r²SCAN run on Nb₂AuSn in I4/mmm, #139 finished: CIELAB lightness L* = 77, color coordinate a* = 0.00, CIE b* = 0.00, chroma (C*_ab) = 0.00
r²SCAN run on Ti₂WGa in P4/mmm, #123 finished: CIELAB lightness L* = 77, color coordinate a* = 2, CIE b* = -3, chroma (C*_ab) = 3
r²SCAN run on La2ScPd4Si3 in P-4m2 finished: CIELAB lightness L* = 73, color coordinate a* = -1, CIE b* = 4, chroma (C*_ab) = 4
r²SCAN run on Ca4Au5Zn2 in P2/m finished: CIELAB lightness L* = 80, color coordinate a* = 1, CIE b* = 0.00, chroma (C*_ab) = 2
r²SCAN run on Ca₂Pd₄Ga₅ in Fmmm, #69 finished: CIELAB lightness L* = 78, color coordinate a* = 2, CIE b* = 6, chroma (C*_ab) = 7
r²SCAN run on Co2RuInC in P4/mmm finished: CIELAB lightness L* = 76, color coordinate a* = 1, CIE b* = 9, chroma (C*_ab) = 9
r²SCAN run on AgZn₂In in Cm, #8 finished: CIELAB lightness L* = 91, color coordinate a* = 0.00, CIE b* = -1, chroma (C*_ab) = 1
r²SCAN run on Pt₃InGa₂ in P2₁/m, #11 finished: CIELAB lightness L* = 78, color coordinate a* = 0.00, CIE b* = 4, chroma (C*_ab) = 4
r²SCAN run on La₂Ni₂Al in Immm, #71 finished: CIELAB lightness L* = 80, color coordinate a* = 1, CIE b* = 0.00, chroma (C*_ab) = 1
r²SCAN+rVV10 run on IrTe₂ (iridium ditelluride) in C2, #5 finished: CIELAB lightness L* = 74, color coordinate a* = 1, CIE b* = -3, chroma (C*_ab) = 3
r²SCAN run on YSc₃S₄ in Cmmm, #65 finished: CIELAB lightness L* = 85, color coordinate a* = -3, CIE b* = 44, chroma (C*_ab) = 44
r²SCAN run on Heusler Cu2ZrAl in Fm-3m finished: CIELAB lightness L* = 73, color coordinate a* = 4, CIE b* = 9, chroma (C*_ab) = 10
r²SCAN run on AgAu₃Ga in P2₁/m, #11 finished: CIELAB lightness L* = 89, color coordinate a* = -1, CIE b* = 8, chroma (C*_ab) = 8
r²SCAN run on Sc₆Ni₁₆Ga₇ in Fm3̄m, #225 finished: CIELAB lightness L* = 80, color coordinate a* = 1, CIE b* = 7, chroma (C*_ab) = 7
r²SCAN run on ZrNbCu in P4/nmm, #129 finished: CIELAB lightness L* = 79, color coordinate a* = 0.00, CIE b* = 0.00, chroma (C*_ab) = 0.00
r²SCAN run on Ti₄GeC₂Sb in P6̄m2, #187 finished: CIELAB lightness L* = 75, color coordinate a* = -4, CIE b* = 7, chroma (C*_ab) = 8
r²SCAN run on Nb₃MnGa₂C₂ in P3m1, #156 finished: CIELAB lightness L* = 76, color coordinate a* = 1, CIE b* = 0.00, chroma (C*_ab) = 1
r²SCAN+rVV10 run on La₃NSe₂ in C2/c, #15 finished: CIELAB lightness L* = 42, color coordinate a* = 2, CIE b* = -16, chroma (C*_ab) = 16
r²SCAN run on SrAg4Ga2 in P42/mnm finished: CIELAB lightness L* = 85, color coordinate a* = 0.00, CIE b* = 2, chroma (C*_ab) = 2
r²SCAN run on DyNiP in P63/mmc finished: CIELAB lightness L* = 70, color coordinate a* = 10, CIE b* = 12, chroma (C*_ab) = 16
r²SCAN run on CaPd₁₅Bi₄ in P4/mmm, #123 finished: CIELAB lightness L* = 84, color coordinate a* = 1, CIE b* = 2, chroma (C*_ab) = 2
r²SCAN run on Ru2GaAl in P4/mmm finished: CIELAB lightness L* = 60, color coordinate a* = 18, CIE b* = -15, chroma (C*_ab) = 24
r²SCAN run on Ca₃Pd₃Au in Cmcm, #63 finished: CIELAB lightness L* = 77, color coordinate a* = -1, CIE b* = 10, chroma (C*_ab) = 10
r²SCAN run on Mg2RuZn in Imm2 finished: CIELAB lightness L* = 72, color coordinate a* = 4, CIE b* = 0.00, chroma (C*_ab) = 4